zincblende ZnS (F-43m) by PET-OMAD-S+D3(BJ) (machine-learned potential) => volume of the unit cell 149.4 Å³, number of formula units Z 4, volume per atom 18.68 Å³
In2SSe2 (Cm) by PBEsol => unit cell volume 276.8 Å³, number of formula units Z 2, volume per atom 27.68 Å³
intermetallic V<sub>2</sub>Ni<sub>13</sub> (P-1) by PET-OMat-S (machine-learned potential) => conventional cell volume 164.4 Å³, number of formula units Z 1
intermetallic BaAl<sub>2</sub> (Imma) by r2SCAN => volume of the unit cell 326.6 Å³, number of formula units Z 4
Hg<sub>2</sub>SnGeAs<sub>4</sub> (I-4) by r2SCAN+rVV10 => unit cell volume 424.6 Å³, number of atoms in the cell 16, volume per atom 26.54 Å³
Sn<sub>2</sub>CSi<sub>5</sub> (Cmm2) by WC => cell volume 328.3 Å³, number of formula units Z 2
lithium lanthanum arsenide (Li<sub>3</sub>LaAs<sub>2</sub>) (P-3m1) by r2SCAN => unit-cell volume 115.1 Å³, number of atoms in the cell 6, volume per atom 19.19 Å³
rubidium copper thallium fluoride (Rb<sub>2</sub>CuTlF<sub>6</sub>) (Fm-3m) by r2SCAN => cell volume 657.9 Å³, number of atoms in the cell 40, volume per atom 16.45 Å³
GeSiC (P-3m1) by r2SCAN+rVV10 => volume of the conventional unit cell (6 atoms) 88.60 Å³
lead selenide (PbSe) (P6<sub>3</sub>mc) by GFN1-xTB (tight binding) (remark: doubtful: it relaxed to a cell whose proportions differ from the given one's by over 8%) => conventional cell volume (8 atoms) 233.1 Å³, volume per atom 29.13 Å³
intermetallic Ta<sub>2</sub>MoCo (Fm-3m) by EAM (force field) => volume of the conventional unit cell 253.2 Å³, number of formula units Z 4
Ru2Co2Cu3Al7 (P4mm) by PBE => cell volume V (Z = 1) 181.5 Å³, volume per atom 12.96 Å³
K<sub>2</sub>HgBrCl<sub>3</sub> (Cm) by PET-OMat-S+D3(BJ) (machine-learned potential) => unit cell volume (14 atoms) 409.6 Å³
intermetallic La<sub>2</sub>CuSn<sub>6</sub> (Amm2) by PET-OMAD-S (machine-learned potential) => cell volume (18 atoms) 470.8 Å³, volume per atom 26.16 Å³
α-Cu3V2O8 (P-1) by r2SCAN => unit-cell volume (Z = 1) 155.4 Å³
SrPdRuGe2 (I-4m2) by AM05 => volume of the unit cell 188.4 Å³, number of formula units Z 2, volume per atom 18.84 Å³
Sn2TeSe (P21/m) by r2SCAN+rVV10 => unit-cell volume 239.4 Å³, number of atoms in the cell 8
titanium niobium indium antimonide (TiNb<sub>5</sub>InSb) (Pmm2) by r2SCAN => cell volume 147.8 Å³, number of formula units Z 1, volume per atom 18.48 Å³
lithium niobium oxide (Li<sub>3</sub>NbO<sub>4</sub>) (I-42m) by PBEsol => volume of the conventional unit cell 180.9 Å³, number of atoms in the cell 16, volume per atom 11.31 Å³
potassium titanium chloride (K<sub>2</sub>TiCl<sub>6</sub>) (Fm-3m) by SevenNet-l3i5 (machine-learned potential) => unit-cell volume (36 atoms) 1008 Å³
BaTeF6 (P21/c) by r2SCAN+rVV10 => cell volume V (Z = 4) 489.3 Å³
intermetallic CaAgBi (Cmc2<sub>1</sub>) by MACE-MPA-0 (machine-learned potential) => unit cell volume 321.3 Å³, number of formula units Z 4, volume per atom 26.78 Å³
Ag<sub>2</sub>CdSnTe<sub>2</sub>Se<sub>2</sub> (Fmm2) by r2SCAN+rVV10 => volume of the conventional unit cell 970.2 Å³, number of formula units Z 4
intermetallic TaTiW<sub>2</sub> (Fm-3m) by rSCAN => unit-cell volume 261.5 Å³, number of formula units Z 4